Computed values

Crystal & Symmetry & Method & Remark & Formation energy [eV/atom] \\
\hline
Ca8Pt2Ga & #12 & r²SCAN & - & -0.51 \\
Zn4SSeTe2 & C2/m & SevenNet-0 (machine-learned potential) & - & -0.31 \\
Ba3Ti2O6 & #139 & LDA & doubtful: it includes the strain energy of another functional's geometry & -3.26 \\
GaCrCl2F & #123 & r2SCAN+U & - & -1.48 \\